DFT results

ThCH [C2/m] by r²SCAN => net magnetic moment μ 0.0 Bohr magnetons per atom
ZrNb3 [P4/nmm] by PBEsol => net magnetic moment μ 0.0 Bohr magnetons per atom
Ba2LaNiO5 (barium lanthanum nickel oxide) [Ima2] by r²SCAN => net magnetic moment μ 0.0 Bohr magnetons per atom
U3Co3Sb4 (uranium cobalt antimonide) [I-43d] by PBE => net magnetic moment μ 0.3 Bohr magnetons per atom
RhSeCl [P3m1] by vdW-DF3-opt2 => net magnetic moment μ 0.0 Bohr magnetons per atom
Pd6As [P4/mmm] by r²SCAN => net magnetic moment μ 0.0 Bohr magnetons per atom
RbTh2(PO4)3 [R-3c] by r²SCAN => net magnetic moment μ 0.0 Bohr magnetons per atom
Rb2OsF6 (rubidium osmium fluoride) [P-3m1] by r2SCAN+rVV10 => net magnetic moment μ 0.0 Bohr magnetons per atom
Mo5Si3C [P63/mcm] by PBE => net magnetic moment μ 0.0 Bohr magnetons per atom
double perovskite Ba2YBiO6 [Fm-3m] by r2SCAN+rVV10 => net magnetic moment μ 0.0 Bohr magnetons per atom
ScMg3 [Fm-3m] by r²SCAN => net magnetic moment μ 0.0 Bohr magnetons per atom
Sr-Ca-Rh compound SrCa2Rh [Pnma] by r²SCAN => net magnetic moment μ 0.0 Bohr magnetons per atom
CdC2O4 [P21/c] by r²SCAN => net magnetic moment μ 0.0 Bohr magnetons per atom
CsGeF3 [R3m] by r2SCAN+rVV10 => net magnetic moment μ 0.0 Bohr magnetons per atom
Ta2Be3C4 (tantalum beryllium carbide) [P63/mmc] by r²SCAN => net magnetic moment μ 0.0 Bohr magnetons per atom
Li7Mg4Cu7Sb2 [P-3m1] by r²SCAN => net magnetic moment μ 0.0 Bohr magnetons per atom